AgCl (silver(I) chloride) [P63mc] / vdW-DF3-opt1 / cell volume V: 102.3 Å³ / number of formula units Z: 2 / volume per atom: 25.58 Å³
Sc4PAsBiSb [P2/m] / vdW-DF-cx / cell volume (8 atoms): 178.5 Å³
TaWS5 (tantalum tungsten sulfide) [C2/c] / PBEsol / volume of the conventional unit cell: 588.6 Å³ / number of formula units Z: 4
Co-Ag-Cu compound Co2Ag2Cu3 [I4mm] / EAM (force field) / unit cell volume: 188.4 Å³ / number of formula units Z: 2
KTlSe2 (potassium thallium selenide) [I4/mcm] / MS-B86bl / conventional cell volume: 511.6 Å³ / number of atoms in the cell: 16
Ag2HgSnSe4 (silver mercury tin selenide) [I-42m] / r2SCAN / cell volume: 451.1 Å³ / number of atoms in the cell: 16
MgCdZn2O4 (magnesium cadmium zinc oxide) [Amm2] / vdW-DF-cx / unit-cell volume: 219.5 Å³ / number of atoms in the cell: 16
FePt5 [C2/m] / r2SCAN / unit cell volume (Z = 2): 179.3 Å³
Sc2GaAlO6 (scandium gallium aluminum oxide) [P-6m2] / LDA / unit cell volume: 104.0 Å³ / number of formula units Z: 1 / volume per atom: 10.40 Å³
CsPdPtGe2 (cesium palladium platinum germanide) [F222] / r2SCAN / cell volume (20 atoms): 521.4 Å³
Mn3NP [Cmcm] / PBEsol / volume of the unit cell: 199.0 Å³ / number of atoms in the cell: 20
baddeleyite-type NbNO / SevenNet-l3i5+D3(BJ) (machine-learned potential) / volume of the unit cell (Z = 4): 130.9 Å³
Al2TaO5 [P1] / r2SCAN / conventional cell volume (48 atoms): 462.2 Å³
PbZn7O8 [P3m1] / PBEsol / unit cell volume: 203.3 Å³ / number of atoms in the cell: 16
Tb-Zn-Tl compound Tb5Zn4Tl [P4/mmm] / r2SCAN / unit cell volume (10 atoms): 234.4 Å³ / volume per atom: 23.44 Å³
AlIn2P2As [I-4m2] / LDA / cell volume: 285.1 Å³ / number of formula units Z: 2
AgIn2S3I [Cm] / MACE-MPA-0+D3(BJ) (machine-learned potential) / conventional cell volume: 385.9 Å³ / number of formula units Z: 2 / volume per atom: 27.56 Å³
chalcopyrite-type zinc tin antimonide / PBEsol / unit cell volume: 496.3 Å³ / number of atoms in the cell: 16
WTi2VO8 [Cmmm] / MACE-MPA-0 (machine-learned potential) (remark: not the ground state) / unit cell volume: 267.5 Å³ / number of atoms in the cell: 24
Fe3Ni9Zn2P7 [P-6] / r2SCAN / volume of the unit cell: 243.8 Å³ / number of formula units Z: 1 / volume per atom: 11.61 Å³
GaTiSe3 [Pnma] / r2SCAN+rVV10 / cell volume V: 485.4 Å³ / number of atoms in the cell: 20
high quartz (silicon dioxide) / non-SCC DFTB (tight binding) / volume of the unit cell: 117.2 Å³ / number of atoms in the cell: 9 / volume per atom: 13.02 Å³
Zr4FeCo3 [I4/mmm] / MACE-MPA-0 (machine-learned potential) / unit-cell volume (16 atoms): 259.9 Å³ / volume per atom: 16.24 Å³
MgZnHfTiN4 [P2/m] / MACE-MPA-0+D3(BJ) (machine-learned potential) / unit cell volume (8 atoms): 82.25 Å³
Ru-Ir-Co compound Ru2IrCo4 [R3m] / MACE-MPA-0 (machine-learned potential) / volume of the conventional unit cell (hexagonal axes, Z = 3): 264.6 Å³
Mg7SiN6 [Ibam] / PBE / unit cell volume: 648.5 Å³ / number of atoms in the cell: 56
TiNbCo3Al3 [P-4m2] / PBEsol / unit cell volume (Z = 1): 105.9 Å³
Li2Ta2SeS3 [P3m1] / PET-OMat-S (machine-learned potential) / unit cell volume: 131.4 Å³ / number of atoms in the cell: 8
2H-zinc sulphide / PBE+D3(BJ) / conventional cell volume (Z = 2): 77.89 Å³
NbMnAs (niobium manganese arsenide) [P-62m] / PBEsol (remark: not the ground state; doubtful: the cell's symmetry or starting geometry may have kept it from a lower structure) / unit cell volume: 126.7 Å³ / number of atoms in the cell: 9
InScN2 (indium scandium nitride) [Pna21] / PET-OMAD-S (machine-learned potential) / unit-cell volume: 236.6 Å³ / number of formula units Z: 4
In2B2N3As [P-6m2] / rev-vdW-DF2 / conventional cell volume (8 atoms): 108.1 Å³